Co2Pt2Cu (Imm2), (110) surface, 6.4 Å film
functional: PBEsol+DMFT
electronic specific-heat coefficient γ: 130.00 mJ/(mol K²)

Cu2In2Sn (C2/c)
functional: DFT-r2SCAN
E_hull: 98 meV atom⁻¹
cohesive energy per atom: 3.12 eV/atom
density of states at the Fermi level: 0.31 per eV per atom
bare Sommerfeld coefficient: 3.60 mJ/(mol K²)
density ρ: 7.83 g/cc
spin-orbit-corrected formation energy per atom: 0.049 eV/atom

Sn3Sc2Ba (P6/mmm)
functional: PET-MAD, harmonic, at constant volume, on a structure that the potential relaxed and DFT didn't
harmonic heat capacity at 298 K by a learned potential: 144.0 J/(mol K)

BaTb2PdO5 (P4/mbm)
functional: DFT-r2SCAN
vibrational entropy at 50 K: 19.8 J/(mol K)
vibrational entropy at 100 K: 68.4 J/(mol K)
vibrational entropy at 200 K: 160.2 J/(mol K)
vibrational entropy at 298 K: 229.5 J/(mol K)
vibrational entropy at 600 K: 371.7 J/(mol K)
vibrational entropy at 1000 K: 482.4 J/(mol K)

MnCu2AgSe4 (I-42m)
functional: DFT-r2SCAN
E_hull: 78 meV atom⁻¹
cohesive energy per atom: 3.31 eV/atom
density of states at the Fermi level: 0.51 per eV per atom
bare Sommerfeld coefficient: 9.60 mJ/(mol K²)
density ρ: 5.64 g/cc

a-CoNb (atomic ratio Co:Nb = 80:20)
functional: DFT-r2SCAN
remark: a learned potential made the glass
vibrational entropy S_vib at 300 K: 3.70 k_B per atom
zero-point vibrational energy (ZPVE): 34.6 meV atom⁻¹

Al2AuCuSe4 (I-42m)
functional: DFT-r2SCAN
vibrational entropy at 50 K: 64.0 J/(mol K)
vibrational entropy at 100 K: 131.2 J/(mol K)
vibrational entropy at 200 K: 234.4 J/(mol K)
vibrational entropy at 298 K: 305.6 J/(mol K)
vibrational entropy at 600 K: 439.2 J/(mol K)
vibrational entropy at 1000 K: 540.0 J/(mol K)

Ni3LaGe2 (P6_3/mmc)
functional: DFT-r2SCAN
E_hull: 11 meV atom⁻¹
cohesive energy per atom: 4.85 eV/atom
density of states at the Fermi level: 0.58 per eV per atom
bare Sommerfeld coefficient: 8.22 mJ/(mol K²)
density ρ: 7.88 g/cc

AgGdTlTe3 (Cmcm)
functional: r²SCAN+rVV10
E_hull: 62 meV atom⁻¹
cohesive energy per atom: 3.67 eV/atom
density of states at the Fermi level: 0.51 per eV per atom
bare Sommerfeld coefficient: 7.26 mJ/(mol K²)
density ρ: 7.66 g/cc
spin-orbit-corrected formation energy per atom: -0.767 eV/atom

MgRuPtGa (F-43m)
functional: DFT-r2SCAN
E_hull: 71 meV atom⁻¹
cohesive energy per atom: 4.68 eV/atom
density of states at the Fermi level: 0.30 per eV per atom
bare Sommerfeld coefficient: 2.80 mJ/(mol K²)
density ρ: 11.38 g/cc
spin-orbit-corrected formation energy per atom: -0.534 eV/atom

SnCuNb4 (I422)
functional: PBEsol+DMFT
electronic specific-heat coefficient γ: 11.982 mJ/(mol K²)

Sc2Y5La4 (C2/m)
functional: DFT-r2SCAN
E_hull: 85 meV atom⁻¹
cohesive energy per atom: 3.95 eV/atom
density of states at the Fermi level: 1.45 per eV per atom
bare Sommerfeld coefficient: 37.6 mJ/(mol K²)
density ρ: 4.90 g/cc